Simulation summary

Ti4MnS8 (P-3m1, no. 164); r2SCAN+SOC; magnetocrystalline anisotropy constant -0.22 MJ/m³; magnetocrystalline anisotropy energy -0.33 meV per magnetic atom; μ₀M_spin 0.15 T
FeAsSe (Pmn21); r2SCAN+SOC; magnetocrystalline anisotropy constant 0.22 MJ/m³; magnetocrystalline anisotropy energy 0.066 meV per magnetic atom
CrRh12Pt3 (P4/mmm); r2SCAN+SOC; magnetocrystalline anisotropy constant 0.96 MJ/m³; magnetocrystalline anisotropy energy 1.3 meV per magnetic atom
CrSbS2 (R-3m, no. 166); r2SCAN+SOC; magnetocrystalline anisotropy constant -0.27 MJ/m³; magnetocrystalline anisotropy energy -0.14 meV per magnetic atom
PtRuNi2 (I-4m2, no. 119); r2SCAN+SOC; magnetocrystalline anisotropy constant -4.90 MJ/m³; magnetocrystalline anisotropy energy -0.77 meV per magnetic atom; μ₀M_spin 0.31 T
Mn4MoSc (F-43m, no. 216); r2SCAN+SOC; magnetocrystalline anisotropy constant 0.77 MJ/m³; magnetocrystalline anisotropy energy 0.11 meV per magnetic atom
VInYCl6 (P-31c, no. 163); r2SCAN+SOC; magnetocrystalline anisotropy constant -0.0095 MJ/m³
Ca2RhRuO6 (P21/c); r2SCAN+SOC; magnetocrystalline anisotropy constant 0.16 MJ/m³; magnetocrystalline anisotropy energy 0.11 meV per magnetic atom; magnetic anisotropy field HK 1.3 T; dimensionless magnetic hardness (κ) 1.43; theoretical limit of the magnetic energy product (BH)_max 19 kJ/m³; μ₀M_spin 0.31 T
O3-type sodium chromium disulfide (R-3m, no. 166); r2SCAN+SOC; magnetocrystalline anisotropy constant -0.090 MJ/m³; magnetocrystalline anisotropy energy -0.040 meV per magnetic atom; μ₀M_spin 0.49 T
InMnRbI4 (P2_1/m, no. 11); r2SCAN+SOC; magnetocrystalline anisotropy constant 0.097 MJ/m³; magnetocrystalline anisotropy energy 0.17 meV per magnetic atom
Fe3Mo4 (P6/mmm, no. 191); r2SCAN+SOC; magnetocrystalline anisotropy constant 3.88 MJ/m³; magnetocrystalline anisotropy energy 0.78 meV per magnetic atom
Rh3Ni2Cr3 (Immm, no. 71); r2SCAN+SOC; magnetocrystalline anisotropy constant 0.71 MJ/m³; magnetocrystalline anisotropy energy 0.15 meV per magnetic atom
VYCsBr6 (P312, no. 149); r2SCAN+SOC; magnetocrystalline anisotropy constant 0.0010 MJ/m³; magnetocrystalline anisotropy energy 0.0022 meV per magnetic atom; μ₀M_spin 0.10 T
AlCo2Sc (Pmma, no. 51); r2SCAN+SOC; magnetocrystalline anisotropy constant 1.02 MJ/m³; magnetocrystalline anisotropy energy 0.19 meV per magnetic atom; magnetic anisotropy field HK 4.6 T; dimensionless magnetic hardness (κ) 2.05; theoretical limit of the magnetic energy product (BH)_max 61 kJ/m³; μ₀M_spin 0.55 T
VCr2PtN (P4/mmm); r2SCAN+SOC; magnetocrystalline anisotropy constant -4.69 MJ/m³; magnetocrystalline anisotropy energy -0.88 meV per magnetic atom
Bi2VZr6 (P-62m, no. 189); r2SCAN+SOC; magnetocrystalline anisotropy constant -0.13 MJ/m³; magnetocrystalline anisotropy energy -0.16 meV per magnetic atom
AuFeNb2 (P4/mmm, no. 123); r2SCAN+SOC; magnetocrystalline anisotropy constant 0.84 MJ/m³; magnetocrystalline anisotropy energy 0.34 meV per magnetic atom
Pd3MnO8 (R-3m, no. 166); r2SCAN+SOC; magnetocrystalline anisotropy constant -0.18 MJ/m³; magnetocrystalline anisotropy energy -0.16 meV per magnetic atom
Fe2ZnAl3 (P4/mmm); r2SCAN+SOC; magnetocrystalline anisotropy constant 0.25 MJ/m³; magnetocrystalline anisotropy energy 0.059 meV per magnetic atom
RuBiBa2O6 (Fm-3m, no. 225); r2SCAN+SOC; magnetocrystalline anisotropy constant 0.23 MJ/m³; magnetocrystalline anisotropy energy 0.22 meV per magnetic atom
SrFe2C2 (I4/mmm); r2SCAN+SOC; magnetocrystalline anisotropy constant 0.50 MJ/m³; magnetocrystalline anisotropy energy 0.10 meV per magnetic atom
PdNiFe2N (P4/mmm, no. 123); r2SCAN+SOC; magnetocrystalline anisotropy constant 1.25 MJ/m³; magnetocrystalline anisotropy energy 0.22 meV per magnetic atom; magnetic anisotropy field HK 2.3 T; dimensionless magnetic hardness (κ) 0.91; theoretical limit of the magnetic energy product (BH)_max 380 kJ/m³; μ₀M_spin 1.38 T
PtFe3 (Pmmm, no. 47); r2SCAN+SOC; magnetocrystalline anisotropy constant 0.61 MJ/m³; magnetocrystalline anisotropy energy 0.066 meV per magnetic atom; magnetic anisotropy field HK 0.75 T; dimensionless magnetic hardness (κ) 0.43; theoretical limit of the magnetic energy product (BH)_max 784 kJ/m³; μ₀M_spin 2.07 T; vs measured: PtFe3 (Cu3Au type, Pm-3m): saturation moment per atom = 2.24 μB (0 K, ordered state)